Computed values

r²SCAN+rVV10 predicts that C13H9CoNO5 in #74 has a me* (DOS) of 11 m₀, a CB effective density of states at 300 K of 8.6e+20 cm^-3, an energy of the next same-spin conduction band above the lowest conduction band of 0.01 eV, a mh* of 11 m₀, a mdh* of 7.1 m₀ and an effective valence band density of states (300 K) of 4.8e+20 cm^-3.
r²SCAN+rVV10 gives ordered Sr1.5Ca0.5Sb in #71 an orbital-resolved DOS at EF for Sr 4d (eV⁻¹ per Sr atom) of 0.16, an orbital-resolved DOS at EF for Ca 3d (eV⁻¹ per Ca atom) of 0.18, an orbital-resolved DOS at EF for Sb 5s (eV⁻¹ per Sb atom) of 0.006 and an orbital-resolved DOS at EF for Sb 5p (eV⁻¹ per Sb atom) of 0.036.